Calculated properties

## monoclinic CdSiO3
DFT (r2SCAN) results
energy above the convex hull: 0.0 meV/atom
cohesive energy of the solid: 5.22 eV per atom
theoretical density: 4.92 g/cm³
expt.: density = 4.928 g/cm³

## CaGa2Br4 (C2/m)
r2SCAN+rVV10 results
energy above the convex hull: 103 meV/atom
cohesive energy of the solid: 3.27 eV per atom
theoretical density: 4.02 g/cm³

## Na3Y2ScTe6 (C2/m, No. 12)
r2SCAN+rVV10 results
energy above the convex hull: 5 meV/atom
cohesive energy of the solid: 4.13 eV per atom
theoretical density: 4.84 g/cm³
ΔH_f (incl. SOC): -1.508 eV per atom

## Zn2Pd3O8 (C2/m, No. 12)
DFT (r2SCAN) results
energy above the convex hull: 28 meV/atom
cohesive energy of the solid: 3.75 eV per atom
theoretical density: 6.57 g/cm³